compound; symmetry; functional; result
AmZrF6; Cmme; r2SCAN shifted to the HSE06 gap; "refractive index along the a axis at 589 nm 2.15; n (E ∥ b, λ = 589 nm) 2.16; refractive index for 589 nm light polarised parallel to the c-axis 2.25"
InLi2SbBr6; R-3; r2SCAN+rVV10 shifted to the HSE06 gap; "no(589 nm) 2.37; refractive index for 589 nm light polarised parallel to the c-axis 2.45"
Tl2BaTe2; R-3m; r2SCAN shifted to the HSE06 gap + SOC; "no(589 nm) 4.05; refractive index for 589 nm light polarised parallel to the c-axis 3.54"
C14H16MnN2O6; P21/c; r2SCAN+rVV10 shifted to the HSE06 gap; "RI at 589 nm (29° from the c axis) 1.56; n (E ∥ b, λ = 589 nm) 1.85; 589 nm refractive index along an indicatrix axis inclined at 16° to a 1.85"